{"formula": "tetragonal cesium beryllium phosphide CsBe₄P₃", "sg": "#123", "xc": "hybrid DFT (HSE06)", "computed least direct gap [eV]": 1.52}
{"formula": "Na3SmTm2O6", "sg": "C2/m", "xc": "DFT (r2SCAN)", "electron mass (at 7° from a) [m_e]": 0.42, "electron mass (along b) [m_e]": 0.43, "electron mass (at 7° from the normal to the ab plane) [m_e]": 0.46}
{"formula": "tetragonal CdZn₂STe₂", "sg": "#119", "xc": "vdW-DF-C09", "mean electron mass [electron masses]": 0.09}
{"formula": "KTl5Br6", "sg": "C2/m", "xc": "DFT (r2SCAN)", "r2SCAN gap without the coupling [eV]": 2.82}
{"formula": "chalcopyrite MgGeP₂", "xc": "DFT (r2SCAN)", "net moment [μB per atom]": 0.00}
{"formula": "Ba5Sn2Sb", "sg": "I4/mcm", "xc": "DFT (r2SCAN)", "electrons outside the atoms per formula unit": 0.20}
{"formula": "ZrNi2Sn", "sg": "Fm-3m", "case": "(110) surface, 8.8 Å film", "xc": "hybrid DFT (HSE06)", "remark": "doubtful: it includes the strain energy of another functional's geometry", "surface energy [J/m²]": 1.69}
{"formula": "monoclinic bismuth manganese oxide Bi₃MnO₇", "sg": "#6", "xc": "DFT (r2SCAN)", "fastest magnon speed [km/s]": 4.9, "slowest magnon speed [km/s]": 2.9}
{"formula": "orthorhombic Li₂Nb(PO₄)₂", "sg": "#58", "xc": "DFT (r2SCAN)", "mean electron mass [electron masses]": 3.90}
{"formula": "cubic strontium zirconium manganese oxide Sr₂ZrMnO₆", "sg": "#225", "case": "K incorporated on the Sr sublattice, 1 in every 8 substituted", "xc": "r2SCAN+rVV10", "remark": "not the ground state; doubtful: the moment doesn't fit the electron count, so bands are partly filled on this k-mesh", "net spin moment of the cell [μB]": 12.58, "largest spin moment on one atom [μB]": 2.547}
{"formula": "orthorhombic gold aluminum telluride AuAlTe₂", "sg": "#72", "case": "Pm incorporated on the Au sublattice, under the most favorable growth conditions for the defect", "xc": "r2SCAN+rVV10 with HSE06 band edges", "remark": "further charges may be stable", "formation energy with Fermi level in mid gap [eV]": 2.22}
{"formula": "BaPd2Au10", "sg": "Fmmm", "xc": "DFT (r2SCAN)", "mean interband ε2 from 800 to 2500 nm": 34}
{"formula": "BaNi12B6", "sg": "R-3m", "xc": "DFT (r2SCAN)", "field gradient Vzz (Ba) [×10²¹ V/m²]": 6.10, "field gradient's asymmetry (Ba)": 0.00, "quadrupole coupling size (Ba) [MHz]": 34.8, "highest NQR line (Ba) [MHz]": 17.4, "field gradient Vzz (B) [×10²¹ V/m²]": 0.68, "field gradient's asymmetry (B)": 0.12}
{"formula": "tetragonal TaNi₉Ga₂ intermetallic", "sg": "#123", "xc": "DFT (r2SCAN)", "energy of formation [eV per atom]": -0.32}
{"formula": "HfIrCu", "sg": "Cmcm", "case": "-2.25% biaxial strain in the (010) plane", "xc": "DFT (PBEsol)", "lowest optical phonon at the zone centre (negative if imaginary) [cm⁻¹]": 83.47}
{"formula": "monoclinic lanthanum cerium neodymium nitride La₃CeNd₂N₆", "sg": "#12", "xc": "DFT (r2SCAN)", "mean Bader charge (La) [e]": 1.74, "mean Bader charge (Ce) [e]": 1.93, "mean Bader charge (Nd) [e]": 1.81, "mean Bader charge (N) [e]": -1.80}
{"formula": "tetragonal cesium palladium chloride Cs₂PdCl₄", "sg": "#123", "xc": "r2SCAN+rVV10", "distance to the next valence band [eV]": 0.00}
{"formula": "monoclinic calcium titanium telluride CaTi₂Te₅", "sg": "#12", "xc": "DFT (r2SCAN)", "volume [Å³ per atom]": 29.6}
{"formula": "orthorhombic NbNi₂Pd intermetallic", "sg": "#59", "xc": "DFT (r2SCAN)", "permittivity at 633 nm (ε1)": 8.4, "permittivity at 633 nm (ε2)": 34}
{"formula": "orthorhombic C₄H₄CuN₄O₆", "sg": "#53", "xc": "r2SCAN+rVV10", "elastic constant (C44) [GPa]": 20.2, "elastic constant (C55) [GPa]": 5.4, "elastic constant (C66) [GPa]": 6.8}
{"formula": "Heusler MnFe₂Al", "case": "(110) face, 7.9 Å slab", "xc": "vdW-DF-cx", "remark": "not the ground state", "computed band gap [eV]": 0.00}
{"formula": "KNaCdSnS4", "sg": "I-4", "case": "+1.5% shear strain between [100] and [001]", "xc": "hybrid DFT (HSE06)", "mean distance to the nearest neighbour [Å]": 2.562, "shortest distance from Na to its first shell of neighbours [Å]": 2.796, "longest distance from Na to its first shell of neighbours [Å]": 2.804}
{"formula": "cubic copper scandium sulfide CuSc₅S₈", "sg": "#216", "xc": "DFT (r2SCAN)", "elastic constant (C11) [GPa]": 107, "elastic constant (C12) [GPa]": 66.5, "elastic constant (C44) [GPa]": 34.9}
{"formula": "monoclinic ordered Sr₁.₂₅Ca₀.₇₅Si", "sg": "#6", "case": "holes", "xc": "r2SCAN + spin-orbit coupling", "remark": "The undoped crystal's own electrons and holes change the coefficient by 10 μV/K or more up to 10¹⁸ per cm³ at 600 K and up to 10¹⁹ at 900 K, and the second set's often at heavier doping and lower temperature too. Those values, of which some even have their sign reversed, hang on the gap, and on giving electrons and holes the same relaxation time. r2SCAN usually makes a gap too narrow. HSE06 gives these bands a gap of 0.84 eV", "highest power factor over relaxation time (300 K) [×10¹⁰ W/(m K² s)]": 13, "highest power factor over relaxation time (600 K) [×10¹⁰ W/(m K² s)]": 21, "highest power factor over relaxation time (900 K) [×10¹⁰ W/(m K² s)]": 25}